| Crystal | Symmetry | Method | Isotropic shear modulus [GPa] | Isotropic Young's modulus [GPa] | Isotropic Poisson's ratio | Elastic constant C11 [GPa] | Elastic constant C12 [GPa] | Elastic constant C13 [GPa] | measured |
|---|---|---|---|---|---|---|---|---|---|
| ErPdSb | F-43m, no. 216 | vdW-DF2 | 31.8 | 83.4 | 0.311 | 107 | 56.7 | 56.7 | Young's modulus = 123 GPa (half-Heusler, polycrystal, spark plasma sintered, PEM) |